With r²SCAN, we obtain for cubic ScTl₂LiF₆ (Fm3̄m) an electric field gradient (EFG) Vzz at lithium nuclei of 0.00 ×10²¹ V/m², an electric field gradient (EFG) Vzz at thallium nuclei of 0.00 ×10²¹ V/m², an electric field gradient (EFG) Vzz at scandium nuclei of 0.00 ×10²¹ V/m², an electric field gradient (EFG) Vzz at fluorine nuclei of 2.53 ×10²¹ V/m² and a (Vxx − Vyy)/Vzz at the F site of 0.00.
Calculations on tetragonal V₂CdO₄ (I4₁/a) with r2SCAN+U yield an electric field gradient (EFG) Vzz at cadmium nuclei of 2.19 ×10²¹ V/m², a (Vxx − Vyy)/Vzz at the Cd site of 0.09, an electric field gradient (EFG) Vzz at vanadium nuclei of -7.84 ×10²¹ V/m², a (Vxx − Vyy)/Vzz at the V site of 0.22, a modulus of the vanadium nuclear quadrupole coupling e²Qq/h of 9.86 MHz and a highest NQR transition frequency for V of 2.10 MHz.
Calculations on orthorhombic AmLiO₂ (Pnma) with r²SCAN yield an electric field gradient (EFG) Vzz at lithium nuclei of -0.29 ×10²¹ V/m², a (Vxx − Vyy)/Vzz at the Li site of 0.10, a modulus of the lithium nuclear quadrupole coupling e²Qq/h of 0.278 MHz and a highest NQR transition frequency for Li of 0.139 MHz.
Calculations on La2Mo2O7 (I41/a) with r2SCAN+U yield an electric field gradient (EFG) Vzz at lanthanum nuclei of -17.7 ×10²¹ V/m², a (Vxx − Vyy)/Vzz at the La site of 0.48, a modulus of the lanthanum nuclear quadrupole coupling e²Qq/h of 88.3 MHz, a highest NQR transition frequency for La of 18.5 MHz, an electric field gradient (EFG) Vzz at molybdenum nuclei of 9.89 ×10²¹ V/m² and a (Vxx − Vyy)/Vzz at the Mo site of 0.80.
With r2SCAN+U, we obtain for cubic ZrCoSr₂O₆ (Fm3̄m) an electric field gradient (EFG) Vzz at strontium nuclei of 0.42 ×10²¹ V/m², a (Vxx − Vyy)/Vzz at the Sr site of 0.00, a modulus of the strontium nuclear quadrupole coupling e²Qq/h of 3.12 MHz, a highest NQR transition frequency for Sr of 0.520 MHz, an electric field gradient (EFG) Vzz at cobalt nuclei of 14.3 ×10²¹ V/m² and a (Vxx − Vyy)/Vzz at the Co site of 0.01.
With r²SCAN, we obtain for Ca2PdGe (Amm2) an electric field gradient (EFG) Vzz at palladium nuclei of -15.4 ×10²¹ V/m², a (Vxx − Vyy)/Vzz at the Pd site of 0.02, a modulus of the palladium nuclear quadrupole coupling e²Qq/h of 245 MHz, a highest NQR transition frequency for Pd of 73.6 MHz, an electric field gradient (EFG) Vzz at germanium nuclei of 2.76 ×10²¹ V/m² and a (Vxx − Vyy)/Vzz at the Ge site of 0.14.
Calculations on monoclinic ZnAg₃F₇ (Cm) with r²SCAN yield an electric field gradient (EFG) Vzz at zinc nuclei of 3.55 ×10²¹ V/m², a (Vxx − Vyy)/Vzz at the Zn site of 0.10, a modulus of the zinc nuclear quadrupole coupling e²Qq/h of 10.5 MHz and a highest NQR transition frequency for Zn of 3.13 MHz.
Calculations on tetragonal Ga₃Ir₄Sr₂Ge (P4̄m2) with r²SCAN yield an electric field gradient (EFG) Vzz at strontium nuclei of -0.40 ×10²¹ V/m², a (Vxx − Vyy)/Vzz at the Sr site of 0.28, a modulus of the strontium nuclear quadrupole coupling e²Qq/h of 2.91 MHz, a highest NQR transition frequency for Sr of 0.482 MHz, an electric field gradient (EFG) Vzz at germanium nuclei of -3.08 ×10²¹ V/m² and a (Vxx − Vyy)/Vzz at the Ge site of 0.00.
With r2SCAN+U, we obtain for triclinic Ni₃ZnB₄O₁₀ (P1) an electric field gradient (EFG) Vzz at zinc nuclei of 3.06 ×10²¹ V/m², a (Vxx − Vyy)/Vzz at the Zn site of 0.50, a modulus of the zinc nuclear quadrupole coupling e²Qq/h of 9.02 MHz and a highest NQR transition frequency for Zn of 2.59 MHz.
With r2SCAN+rVV10, we obtain for SrLaAuSe2S (Cmcm) an electric field gradient (EFG) Vzz at strontium nuclei of -2.74 ×10²¹ V/m², a (Vxx − Vyy)/Vzz at the Sr site of 0.35, a modulus of the strontium nuclear quadrupole coupling e²Qq/h of 20.2 MHz, a highest NQR transition frequency for Sr of 3.33 MHz, an electric field gradient (EFG) Vzz at lanthanum nuclei of 2.34 ×10²¹ V/m² and a (Vxx − Vyy)/Vzz at the La site of 0.94.
Calculations on tetragonal PtMgCa₂Ba (P4/mmm) with r²SCAN yield an electric field gradient (EFG) Vzz at magnesium nuclei of -3.40 ×10²¹ V/m² and a (Vxx − Vyy)/Vzz at the Mg site of 0.00.
With r²SCAN, we obtain for monoclinic Ga₈Au₂Rh (C2/m) an electric field gradient (EFG) Vzz at rhodium nuclei of 2.27 ×10²¹ V/m² and a (Vxx − Vyy)/Vzz at the Rh site of 0.54.
Calculations on triclinic SrMgVP₂O₈ (P1̄) with r2SCAN+U yield an electric field gradient (EFG) Vzz at strontium nuclei of 6.77 ×10²¹ V/m², a (Vxx − Vyy)/Vzz at the Sr site of 0.89, a modulus of the strontium nuclear quadrupole coupling e²Qq/h of 49.9 MHz, a highest NQR transition frequency for Sr of 7.76 MHz, an electric field gradient (EFG) Vzz at magnesium nuclei of -2.03 ×10²¹ V/m² and a (Vxx − Vyy)/Vzz at the Mg site of 0.38.
Calculations on Rb2NaCrCl6 (Fm-3m) with r2SCAN+U+rVV10 yield an electric field gradient (EFG) Vzz at rubidium nuclei of 0.00 ×10²¹ V/m², an electric field gradient (EFG) Vzz at sodium nuclei of 0.00 ×10²¹ V/m², an electric field gradient (EFG) Vzz at chromium nuclei of 0.00 ×10²¹ V/m², an electric field gradient (EFG) Vzz at chlorine nuclei of 11.9 ×10²¹ V/m², a (Vxx − Vyy)/Vzz at the Cl site of 0.00 and a modulus of the chlorine nuclear quadrupole coupling e²Qq/h of 23.5 MHz.
Calculations on tetragonal NbCs₂I₄Br₂ (I4/mmm) with r2SCAN+rVV10 yield an electric field gradient (EFG) Vzz at bromine nuclei of 12.8 ×10²¹ V/m², a (Vxx − Vyy)/Vzz at the Br site of 0.00, a modulus of the bromine nuclear quadrupole coupling e²Qq/h of 95.5 MHz and a highest NQR transition frequency for Br of 47.7 MHz.
Calculations on cubic Hg₃Zr (Pm3̄m) with r²SCAN yield an electric field gradient (EFG) Vzz at zirconium nuclei of 0.00 ×10²¹ V/m².
Calculations on Tl5At3Br2 (C2/m) with r2SCAN+rVV10 yield an electric field gradient (EFG) Vzz at bromine nuclei of -2.71 ×10²¹ V/m², a (Vxx − Vyy)/Vzz at the Br site of 0.06, a modulus of the bromine nuclear quadrupole coupling e²Qq/h of 20.2 MHz and a highest NQR transition frequency for Br of 10.1 MHz.
Calculations on monoclinic TiHf₂C₂ (C2/m) with r²SCAN yield an electric field gradient (EFG) Vzz at titanium nuclei of -9.67 ×10²¹ V/m², a (Vxx − Vyy)/Vzz at the Ti site of 0.82, a modulus of the titanium nuclear quadrupole coupling e²Qq/h of 57.8 MHz and a highest NQR transition frequency for Ti of 11.5 MHz.
Calculations on orthorhombic Rh₆NiFe₅ (Cmmm) with r²SCAN yield an electric field gradient (EFG) Vzz at nickel nuclei of 5.95 ×10²¹ V/m², a (Vxx − Vyy)/Vzz at the Ni site of 0.40, a modulus of the nickel nuclear quadrupole coupling e²Qq/h of 23.3 MHz and a highest NQR transition frequency for Ni of 12.0 MHz.
Calculations on rhombohedral SnMnAg₂Cl₆ (R3̄) with r2SCAN+U+rVV10 yield an electric field gradient (EFG) Vzz at tin nuclei of -1.60 ×10²¹ V/m², a (Vxx − Vyy)/Vzz at the Sn site of 0.04, an electric field gradient (EFG) Vzz at chlorine nuclei of 5.84 ×10²¹ V/m², a (Vxx − Vyy)/Vzz at the Cl site of 0.88, a modulus of the chlorine nuclear quadrupole coupling e²Qq/h of 11.5 MHz and a highest NQR transition frequency for Cl of 6.47 MHz.
With r²SCAN, we obtain for tetragonal Pd₄RhFe₄ (I4/mmm) an electric field gradient (EFG) Vzz at iron nuclei of -1.70 ×10²¹ V/m², a (Vxx − Vyy)/Vzz at the Fe site of 0.90, an electric field gradient (EFG) Vzz at rhodium nuclei of -2.71 ×10²¹ V/m², a (Vxx − Vyy)/Vzz at the Rh site of 0.00, an electric field gradient (EFG) Vzz at palladium nuclei of 3.07 ×10²¹ V/m² and a (Vxx − Vyy)/Vzz at the Pd site of 0.26.
With r²SCAN, we obtain for orthorhombic Zn₃NiLa (Cmcm) an electric field gradient (EFG) Vzz at lanthanum nuclei of -6.59 ×10²¹ V/m², a (Vxx − Vyy)/Vzz at the La site of 0.45, a modulus of the lanthanum nuclear quadrupole coupling e²Qq/h of 32.8 MHz, a highest NQR transition frequency for La of 6.89 MHz, an electric field gradient (EFG) Vzz at nickel nuclei of 4.09 ×10²¹ V/m² and a (Vxx − Vyy)/Vzz at the Ni site of 0.23.
With r2SCAN+rVV10, we obtain for monoclinic Cu₂CsI₂Br (P2₁/m) an electric field gradient (EFG) Vzz at cesium nuclei of 2.72 ×10²¹ V/m², a (Vxx − Vyy)/Vzz at the Cs site of 0.32, a modulus of the cesium nuclear quadrupole coupling e²Qq/h of 0.225 MHz, a highest NQR transition frequency for Cs of 0.048 MHz, an electric field gradient (EFG) Vzz at copper nuclei of 2.22 ×10²¹ V/m² and a (Vxx − Vyy)/Vzz at the Cu site of 0.96.
With r²SCAN, we obtain for tetragonal Au₄Pd₃Y (I4/mmm) an electric field gradient (EFG) Vzz at yttrium nuclei of -2.39 ×10²¹ V/m² and a (Vxx − Vyy)/Vzz at the Y site of 0.00.